First-principles data

Crystal	Symmetry	Theory	Result
InAl2P2As	P3m1	PW91	unit cell volume (6 atoms) 143.0 Å³
Zr6Ni16Si7	Fm-3m	DFT-PBE	unit-cell volume (Z = 4) 1502 Å³
InAsSe3	Fdd2	r2SCAN+rVV10	conventional cell volume 2090 Å³; number of atoms in the cell 80
Mg4CdS5	I-4m2	PET-OMAD-S (machine-learned potential)	cell volume V 459.2 Å³; number of formula units Z 2; volume per atom 22.96 Å³
SiS4O14	P21/c	DFT-r2SCAN	cell volume V (Z = 4) 1258 Å³
orthorhombic perovskite BaCeO3	Pnma	DFT-HSE06	volume of the conventional unit cell (Z = 4) 338.2 Å³
MgAlInS2Te2	C2	DFT-PBEsol	unit cell volume 395.6 Å³; number of formula units Z 2; volume per atom 28.26 Å³
Ta2ZrTiN4	Cmmm	PET-MAD-S 1.6 (machine-learned potential)	unit cell volume (16 atoms) 170.9 Å³
Ni4PdCuSn2	R-3m	PW91	conventional cell volume (hexagonal axes, Z = 3) 334.9 Å³
Zr2CB	Pmma	DFT-PBEsol	unit cell volume 107.9 Å³; number of formula units Z 2; volume per atom 13.49 Å³
C2H5N11O2	P-1	r2SCAN+D3(BJ)	volume of the unit cell (40 atoms) 406.9 Å³
TiMoS3Se	P3m1	HSE06+D3(BJ)	cell volume 107.0 Å³; number of formula units Z 1